Simulation summary

At the r2SCAN+rVV10 level, YPt₃(111) grown on YCu₅(0001) shows a work of separation of 3.71 J/m², a shortest distance across of 2.61 Å and a contact potential of 0.26 eV.
According to r2SCAN+rVV10, MgI₂(011̄1) grown on tetragonal BaTiO₃(100), fit 3 has a work of separation of 0.880 J/m², a shortest distance across of 2.17 Å and an interface dipole of 1.20 eV.
According to r2SCAN+rVV10, Pbam PbZrO3(001) on P-4m2 AlInP2(100) [zincblende (110)] has a work of separation of 1.29 J/m², a shortest distance across of 1.75 Å and an interface dipole of -2.34 eV.
At the r2SCAN+rVV10 level, tetragonal ZrO₂(001) grown on Ba₂ZrO₄(001) shows a work of separation of 1.15 J/m², a shortest distance across of 1.88 Å and an interface dipole of 3.01 eV.
According to r2SCAN+rVV10, R-3m Sb2Te3(0001) on R-3m YOF(0001) has a work of separation of 0.235 J/m², a shortest distance across of 3.21 Å and an interface dipole of 0.0888 eV.
At the r2SCAN+rVV10 level, Rb₂S(110) grown on K₂Se(110), fit 2 shows a work of separation of 0.659 J/m², a shortest distance across of 3.23 Å and an interface dipole of -0.640 eV.
At the r2SCAN+rVV10 level, IrO₂(100) grown on RuO₂(100), fit 4 shows a work of separation of 4.79 J/m², a shortest distance across of 1.93 Å and a contact potential of 0.330 eV.
According to r2SCAN+rVV10, Fm-3m Pt(100) on R-3m NaTmS2(10-14) (remark: this method failed a lab check: work of separation) has a work of separation of 1.87 J/m².
At the r2SCAN+rVV10 level, Pd(100) grown on InGaN₂(010) [wurtzite (10-10)], fit 2 (remark: this method failed a lab check: work of separation) shows a work of separation of 2.91 J/m².
At the r2SCAN+rVV10 level, CuAlSe₂(101) grown on ZnGeP₂(101), fit 2 shows a work of separation of 1.18 J/m² and a shortest distance across of 2.17 Å.
At the r2SCAN+rVV10 level, Bi₂O₃(010) grown on BaZnO₂(101̄0) shows a work of separation of 0.939 J/m², a shortest distance across of 1.98 Å and an interface dipole of -0.128 eV.
At the r2SCAN+rVV10 level, Cmc21 Mg2PN3(100) on P63/mmc Na3P(0001) shows a work of separation of 0.77 J/m², a shortest distance across of 2.21 Å and an interface dipole of 0.64 eV.